Calculated properties

compound & space group & method & field gradient Vzz (W) [×10²¹ V/m²] & field gradient Vzz (Ru) [×10²¹ V/m²] & field gradient's asymmetry (Ru) & quadrupole coupling size (Ru) [MHz] & highest NQR line (Ru) [MHz] \\
\hline
orthorhombic Ir$_{2}$RuW & Ama2, no. 40 & DFT-r2SCAN & -7.58 & -4.73 & 0.05 & 52.7 & 15.8 \\